Calculated properties

HfTiSe4 (P2/m)
functional: DFT (LDA)
cell volume V: 128.4 Å³
number of formula units Z: 1

Au4Ga7Al (Amm2)
functional: DFT (PBEsol)
cell volume V (24 atoms): 451.0 Å³

potassium silver selenide (KAg₃Se₂) (#12)
functional: MACE-MPA-0 (machine-learned potential)
cell volume V (Z = 4): 603.3 Å³
volume per atom: 25.14 Å³

barium lead titanium oxide (BaPb₂Ti₃O₉) (#65)
functional: revPBE
cell volume V (30 atoms): 388.0 Å³
volume per atom: 12.93 Å³

barium bismuth antimonide (Ba₄BiSb) (#107)
functional: MACE-MPA-0 (machine-learned potential)
cell volume V (12 atoms): 535.4 Å³

scandium indium aluminum nitride (Sc₂InAlN₄) (#65)
functional: DFT (PBE)
cell volume V (16 atoms): 178.9 Å³

Pb5SSe4 (R-3m)
functional: DFT (PBEsol)
cell volume V (hexagonal axes): 834.7 Å³
number of formula units Z: 3
volume per atom: 27.82 Å³

Mn3Se4 (I-42m)
functional: DFT (r2SCAN)
cell volume V (Z = 2): 353.4 Å³

Sn₂S₃Se (#6)
functional: HSE06+D3
cell volume V: 147.3 Å³
number of atoms in the cell: 6

indium calcium germanide (In₂CaGe) (#225)
functional: DFT (PBEsol)
cell volume V: 394.1 Å³
number of formula units Z: 4
volume per atom: 24.63 Å³

CaY₂Ge₄O₁₂ (#67)
functional: r²SCAN+rVV10
cell volume V (Z = 4): 1009 Å³

Li₂MoOF₅ (#8)
functional: hybrid DFT (HSE06)
cell volume V: 194.5 Å³
number of formula units Z: 2

NbO (Pm-3m)
functional: rev-vdW-DF2
cell volume V (6 atoms): 75.10 Å³

In4Te2SeS (P3m1)
functional: PBE+D3(BJ)
cell volume V: 251.5 Å³
number of formula units Z: 1

HoPd₄Au₃ intermetallic (#139)
functional: vdW-DF3-opt2
cell volume V (Z = 2): 268.5 Å³

Sn₅Si₄Ge (#8)
functional: SevenNet-0 (machine-learned potential)
cell volume V (20 atoms): 552.3 Å³
volume per atom: 27.62 Å³